Calculated properties

crystal	space group	system	theory	VBM depth below vacuum [eV]	expt.
hexagonal molybdenum(IV) telluride (0001) surface	-	-	r2SCAN+rVV10	5.05	surface ionisation energy 4.9 eV ((0001) face, photoemission)
Ba2La2NiTe2O12	R-3	(01-12) surface, ending in LaO over O, from the bulk band edges	r2SCAN+U	5.60	-